| crystal | space group | method | result |
|---|---|---|---|
| Cs₂RbSiF₇ | #65 | r2SCAN meta-GGA | electric field gradient Vzz at Rb 1.12 ×10²¹ V/m²; EFG asymmetry parameter η at the Rb site 0.58; Rb NQCC (absolute value) 3.61 MHz; position of the highest-frequency peak in the rubidium NQR spectrum 1.90 MHz |
| WRh₆Sn | #123 | r2SCAN meta-GGA | electric field gradient Vzz at W 1.11 ×10²¹ V/m²; EFG asymmetry parameter η at the W site 0.00; electric field gradient Vzz at Sn 3.99 ×10²¹ V/m²; EFG asymmetry parameter η at the Sn site 0.00 |
| MgCo₂Cl₆ | #12 | r²SCAN+U+rVV10 | electric field gradient Vzz at Mg -1.29 ×10²¹ V/m²; EFG asymmetry parameter η at the Mg site 0.13; Mg NQCC (absolute value) 6.18 MHz; position of the highest-frequency peak in the magnesium NQR spectrum 1.85 MHz; electric field gradient Vzz at Co 0.68 ×10²¹ V/m²; EFG asymmetry parameter η at the Co site 0.17 |
| Dy₂RuB₆ | #55 | r2SCAN meta-GGA | electric field gradient Vzz at Ru -3.14 ×10²¹ V/m²; EFG asymmetry parameter η at the Ru site 0.23; Ru NQCC (absolute value) 34.9 MHz; position of the highest-frequency peak in the ruthenium NQR spectrum 10.4 MHz |
| Fr₂SiO₂(OH)₂ | #2 | r2SCAN meta-GGA | electric field gradient Vzz at Si -4.40 ×10²¹ V/m²; EFG asymmetry parameter η at the Si site 0.81 |
| NaAg₂AsO₄ | #121 | r2SCAN meta-GGA | electric field gradient Vzz at Na 1.89 ×10²¹ V/m²; EFG asymmetry parameter η at the Na site 0.00; Na NQCC (absolute value) 4.75 MHz; position of the highest-frequency peak in the sodium NQR spectrum 2.37 MHz; electric field gradient Vzz at Ag -5.89 ×10²¹ V/m²; EFG asymmetry parameter η at the Ag site 0.00 |
| Mg(NH₃)(H₅BN)₂ | #14 | r²SCAN+rVV10 | electric field gradient Vzz at Mg -1.40 ×10²¹ V/m²; EFG asymmetry parameter η at the Mg site 0.94; Mg NQCC (absolute value) 6.76 MHz; position of the highest-frequency peak in the magnesium NQR spectrum 1.81 MHz |
| C₁₉H₁₇ClO₂ | #2 | r²SCAN+rVV10 | electric field gradient Vzz at Cl 36.0 ×10²¹ V/m²; EFG asymmetry parameter η at the Cl site 0.02; Cl NQCC (absolute value) 71.2 MHz; position of the highest-frequency peak in the chlorine NQR spectrum 35.6 MHz |